| crystal | space group | method | remark | result |
|---|---|---|---|---|
| CsAgO | I4/mmm, no. 139 | r2SCAN+rVV10 | - | volume of the unit cell (Z = 8) 629.8 Å³ |
| Ba2BiInO6 | Fm-3m | r2SCAN meta-GGA | - | cell volume 606.4 Å³; number of atoms in the cell 40 |
| MgHgSnSe4 | I-4, no. 82 | r2SCAN+rVV10 | - | cell volume V 388.2 Å³; number of formula units Z 2 |
| PdF4 | Fdd2, no. 43 | optB88-vdW | - | volume of the unit cell 507.2 Å³; number of atoms in the cell 40; volume per atom 12.68 Å³ |
| CaNi2Pt3 | P6/mmm, no. 191 | r2SCAN meta-GGA | - | unit-cell volume (Z = 1) 98.34 Å³ |
| Sc2SiH2 | P-3m1, no. 164 | r2SCAN meta-GGA | - | conventional cell volume (5 atoms) 65.70 Å³ |
| chalcopyrite CuInSe2 | I-42d, no. 122 | RPBE | - | unit cell volume (16 atoms) 439.3 Å³; volume per atom 27.46 Å³ |
| tetragonal PbTiO3 | P4mm, no. 99 | GGA-PBEsol | doubtful: it relaxed to a cell whose proportions differ from the given one's by over 8% | cell volume (5 atoms) 63.53 Å³ |
| B1 CdSe | - | PET-OMAD-S (machine-learned potential) | - | volume of the unit cell (8 atoms) 178.5 Å³ |
| BiIrSe | P-3m1, no. 164 | r2SCAN+rVV10 | - | unit-cell volume (6 atoms) 149.5 Å³ |
| K2Au2SnS4 | P-1, no. 2 | optB86b-vdW | - | cell volume 481.0 Å³; number of formula units Z 2 |
| Y4Ni2CdSn | I4/mcm, no. 140 | r2SCAN meta-GGA | - | cell volume V (32 atoms) 774.7 Å³ |
| In3Ag5O4 | C2/m, no. 12 | PET-OMAD-S (machine-learned potential) | - | volume of the unit cell (24 atoms) 458.3 Å³ |
| Sc2MnRu2Sn | C2/m, no. 12 | GGA-PBEsol | - | volume of the unit cell (Z = 2) 192.9 Å³ |
| Al2SnO5 | Pnna, no. 52 | r2SCAN+rVV10 | - | unit-cell volume (Z = 4) 315.2 Å³ |
| CdAl2GeSbAs3 | Cm, no. 8 | HSE06 hybrid DFT | - | unit cell volume 406.1 Å³; number of formula units Z 2 |